Computed values

Q: What does DFT-r2SCAN give for Ca1 F5 Sr1 [P4/mmm]?
A: The Curie temperature is 64 K, the mean field temperature is 87 K, the Curie Weiss temperature is 87 K and the magnon bandwidth is 80 meV.

Task: estimate the HSE06 + SOC result for holes in the valence band of Ag3PO4 (silver orthophosphate) [Pmn21].
Answer: Seebeck coefficient at 900 K (doping 1e+18 per cm³) 846 μV/K, Seebeck coefficient at 900 K (doping 1e+19 per cm³) 647 μV/K, Seebeck coefficient at 900 K (doping 1e+20 per cm³) 449 μV/K and Seebeck coefficient at 900 K (doping 1e+21 per cm³) 251 μV/K

Task: estimate the DFT-r2SCAN result for chalcopyrite BeSiP2 (at T = 600 K).
Answer: frequency below which heat is carried in 100 nm grains (50%) 150 cm-1 and frequency below which heat is carried in 100 nm grains (90%) 250 cm-1

Task: estimate the r2SCAN + SOC result for K2 N4 O12 Pd1 [P21/c].
Answer: valence spin splitting 0.00 meV, valence spin splitting coefficient α 0.00 eV Å, conduction spin splitting 0.00 meV and conduction spin splitting coefficient α 0.00 eV Å

Q: What does r2SCAN+rVV10 give for La2 Pt1 Te1 [P63/mmc]?
A: The volume is 30.9 Å³ per atom.

Task: estimate the r2SCAN+rVV10 result for the (110) face of ordered AgInSe0.5S1.5 [C2] (outermost layer S, subsurface In, from the bulk band edges).
Answer: surface ionization energy 5.99 eV

Task: estimate the DFT-HSE06 result for the (010) surface of Sr2Sc2(B2O5)(BO3)2 [P-1] (ending in O over SrO, from the bulk band edges).
Answer: surface ionization energy 7.30 eV

Q: What does r2SCAN with HSE06 band edges give for a vacant Se site (Va_Se) in ordered BeTe0.6Se0.4 [I-4m2] (Δμ at the growth limit of lowest defect ΔH_f)?
A: The formation energy with Fermi level in mid gap is 3.36 eV.

Q: What does r2SCAN+U give for the (10-11) face of Cr2 Mo1 O9 Sr3 [P-3m1] (outermost layer SrO, subsurface CrO2, SrO and MoO2, from the bulk band edges)?
A: The surface electron affinity is 2.88 eV.

Task: estimate the r2SCAN+rVV10 result for the (110) surface of AgInTeS [Cc] (ending in Te over In, from the bulk band edges).
Answer: surface ionization energy 5.38 eV

Q: What does DFT-r2SCAN give for NiAl3 (nickel trialuminide) [Pnma] (at T = 600 K) (remark: metallic, and in good metals electrons carry most of the heat; by r2SCAN, their part is 53 W/(m K) at 300 K; the lattice part leaves out scattering by electrons, so may be too high)?
A: The lattice thermal conductivity is 2.9 W/(m K), the isotopically pure lattice thermal conductivity is 2.9 W/(m K), the lattice thermal conductivity in 100 nm grains is 2.4 W/(m K), the lattice thermal diffusivity is 1.0 mm²/s, the isochoric heat capacity is 2.80 MJ/(m³ K) and the heat capacity weighted anharmonic linewidth percent of frequency is 3.3.

Q: What does RPBE give for Ca2CuO3 (dicalcium cuprate) [Immm] (remark: in its own antiferromagnetic order)?
A: The magnetic moment is 0.00 μB per atom.

Task: estimate the DFT-PBEsol result for InGa3Al2N6 [P3m1].
Answer: lowest optical phonon at the zone centre (negative if imaginary) 65.48 cm⁻¹

Task: estimate the r2SCAN+U result for Mo1 O6 Ti1 V2 [R3].
Answer: bulk modulus 203 GPa

Q: What does r2SCAN + SOC give for hexagonal gallium(II) sulfide?
A: The valence spin splitting is 0.00 meV, the valence spin splitting coefficient α is 0.00 eV Å, the conduction spin splitting is 0.00 meV and the conduction spin splitting coefficient α is 0.00 eV Å.

Task: estimate the r2SCAN shifted to the HSE06 gap result for Hf1 K1 Na1 O3 [C2/c].
Answer: refractive index at long wavelengths 1.72, electronic permittivity 2.96, refractive index at 589 nm 1.75, birefringence at long wavelengths 0.074, birefringence at 589 nm 0.078 and Abbe number 45

Task: estimate the DFT-r2SCAN result for TaVC2 [Pmmn].
Answer: volume 10.2 Å³ per atom

Q: What does DFT-r2SCAN give for Ca4 O9 Ta2 [P21/c]?
A: The mean Bader basin volume (Ca) is 11.6 Å³, the mean Bader basin volume (Ta) is 9.1 Å³ and the mean Bader basin volume (O) is 14.1 Å³.

Task: estimate the DFT-r2SCAN result for Al1 Hf1 Pt2 [P63/mmc].
Answer: states at Fermi level with spin-orbit coupling 0.39 per eV per atom and cohesive energy with spin-orbit coupling 6.20 eV/atom

Q: What does DFT-r2SCAN give for the (0001) face of N3 Rh1 Sr3 [P63/m] (7.9 Å thick film)?
A: The work function is 2.88 eV.

Task: estimate the r2SCAN+U+rVV10 result for SrMn5Cl12 [C2/m].
Answer: hole mass (along b) 5.5 m_e and hole mass (along a) 5.5 m_e

Q: What does DFT-r2SCAN give for Ir2 Mg1 Nb1 [I4/mmm]?
A: The permittivity at 633 nm (ε1) is 18 and the permittivity at 633 nm (ε2) is 24.

Task: estimate the DFT (LDA) result for ordered Ta0.75Nb0.25Ru3 [Im-3m].
Answer: density of states within about 0.4 eV of the Fermi level 1.119 states/eV per atom

Task: estimate the r2SCAN+rVV10 result for C14H20CoN10O8 [P-1].
Answer: electrons per atom (filled shells, Co 3d) 7.2, band centre from the valence band top (filled shells, Co 3d) -1.75 eV, electrons per atom (filled shells, C 2p) 2.2, band centre from the valence band top (filled shells, C 2p) -6.82 eV, electrons per atom (filled shells, O 2p) 4.9 and band centre from the valence band top (filled shells, O 2p) -5.29 eV

Task: estimate the GW (G₀W₀@r2SCAN) result for Ge1 In7 Ir1 O8 [F-43m].
Answer: calculated band gap 1.57 eV

Task: estimate the r2SCAN+rVV10 result for Hf1 K3 Np3 S8 [R-3m].
Answer: electron mass (in the ab plane) 0.30 m_e and electron mass (along c) 1.6 m_e

Task: estimate the DFT-HSE06 result for CSi3 [P-3m1].
Answer: lowest optical phonon at the zone centre (negative if imaginary) 85.16 cm⁻¹

Task: estimate the DFT-PBEsol result for Sr3V2O8 [C2] (-1.6% biaxial strain in the (001) plane) (remark: doubtful).
Answer: electron effective mass 2.03 electron masses

Q: What does DFT-r2SCAN give for Cu3 Pd1 Y2 [Fmmm]?
A: The width of hyperbolic range is 0.00 eV and the mean interband ε2 from 800 to 2500 nm is 38.

Q: What does DFT-r2SCAN give for YZr4O9 [P1]?
A: The magnetic moment is 0.07 μB per atom.

Task: estimate the DFT-r2SCAN result for the (110) face of B16 Ir19 Mg10 [I-43m] (outermost layer 2 Ir, subsurface B, Ir2B2 and MgIr2B).
Answer: work function 4.48 eV

Q: What does r2SCAN+rVV10 give for Fe1 Ni1 Rb2 Se4 [Fddd]?
A: The energy above hull is 43 meV/atom, the cohesive energy is 3.60 eV/atom and the density is 4.42 g/cm³.